First-principles data

With PET-OMAD-S (machine-learned potential), we obtain for Ba₃SrCa₂Mo₂O₁₂ (P-4m2) a unit-cell volume of 287.5 Å³ and a number of formula units Z of 1. Calculations on CaMgPtGe₂ (I-4m2) with optB88-vdW yield a cell volume of 197.9 Å³ and a number of atoms in the cell of 10. Calculations on LaDy₃V₄O₁₆ (P-4m2) with r2SCAN yield a cell volume of 329.3 Å³ and a number of atoms in the cell of 24. Calculations on cesium niobate (R3m) with LDA yield a unit cell volume (hexagonal axes) of 211.2 Å³ and a number of formula units Z of 3. With PBEsol, we obtain for bcc chromium (remark: doubtful) a conventional cell volume of 22.04 Å³, a number of atoms in the cell of 2 and a volume per atom of 11.02 Å³. Calculations on fluorite-type ScH2 (Fm-3m) with r2SCAN yield a unit cell volume of 108.6 Å³, a number of formula units Z of 4 and a volume per atom of 9.050 Å³. With HSE06, we obtain for silicon mononitride (Pbca) a unit-cell volume of 188.6 Å³ and a number of formula units Z of 8. Calculations on NbIr₂Co (P4/mmm) with SCAN+rVV10 yield a unit-cell volume of 53.84 Å³ and a number of atoms in the cell of 4. Calculations on GeHfN₂O (Cm) with PET-MAD-S 1.6+D3(BJ) (machine-learned potential) yield a volume of the unit cell of 172.7 Å³ and a number of formula units Z of 2. Calculations on LiNi (Pm-3m) with WC yield a volume of the conventional unit cell (Z = 1) of 20.98 Å³ and a volume per atom of 10.49 Å³. Calculations on 1T-hafnium diselenide (P-3m1) with PBE+D3(BJ) yield a cell volume V (3 atoms) of 72.61 Å³. Calculations on Na₂PtS₃ (C2/m) with HSE06 yield a conventional cell volume of 459.4 Å³ and a number of formula units Z of 4. Calculations on TaMoRe2 (Fm-3m) with r2SCAN yield a unit cell volume (16 atoms) of 251.0 Å³. With r2SCAN, we obtain for CsLa₇Ge₃Te₅ (P2₁/m) a volume of the unit cell (32 atoms) of 1136 Å³. Calculations on MgCd₂Se₃ (Cmc2₁) with r2SCAN yield a conventional cell volume (Z = 4) of 671.0 Å³ and a volume per atom of 27.96 Å³. Calculations on alpha-quartz silica with MACE-MPA-0 (machine-learned potential) yield a unit cell volume of 120.4 Å³, a number of atoms in the cell of 9 and a volume per atom of 13.37 Å³. With LDA, we obtain for Sc₂InGaO₆ (P-6m2) a conventional cell volume of 117.0 Å³ and a number of formula units Z of 1. With r2SCAN+rVV10, we obtain for La₃SiBr₃ (Pm-3m) a volume of the conventional unit cell of 225.3 Å³ and a number of formula units Z of 1. Calculations on Au₄C₆Se₅S (P1) with PET-OMAD-S (machine-learned potential) yield a unit cell volume of 303.5 Å³, a number of formula units Z of 1 and a volume per atom of 18.97 Å³. Calculations on Ca₂Cd₃Pb (P6₃/mmc) with PBE yield a unit cell volume (Z = 2) of 329.5 Å³. With r2SCAN, we obtain for HoMn₆GaGe₅ (Cmm2) a volume of the conventional unit cell of 400.4 Å³, a number of formula units Z of 2 and a volume per atom of 15.40 Å³. With PBEsol, we obtain for Zr₂MnCu (I4/mmm) a conventional cell volume (Z = 2) of 128.8 Å³. Calculations on K₂AlInO₄ (P2/m) with r2SCAN yield a unit cell volume of 103.0 Å³ and a number of atoms in the cell of 8. With PBEsol, we obtain for Ni₃Ag₆In₂ (C2/m) a cell volume of 341.2 Å³ and a number of formula units Z of 2.